Calculations on GdAcO3 (No. 62) with r²SCAN yield a Gd–O nearest-neighbor distance of 2.29 Å and an Ac–O nearest-neighbor distance of 2.47 Å.
With r²SCAN, we obtain for TaRhIr2 (No. 123) a Rh–Ir nearest-neighbor distance of 2.75 Å and a Ta–Ir nearest-neighbor distance of 2.75 Å.
Calculations on CeCrTiO6 (No. 102) with r2SCAN+U yield a Cr–O nearest-neighbor distance of 1.89 Å, a Ti–O nearest-neighbor distance of 1.94 Å and a Ce–O nearest-neighbor distance of 2.16 Å.
Calculations on Ba8Ag2In3 (No. 65) with r²SCAN yield a Ba–In nearest-neighbor distance of 3.60 Å and a Ba–Ag nearest-neighbor distance of 3.61 Å.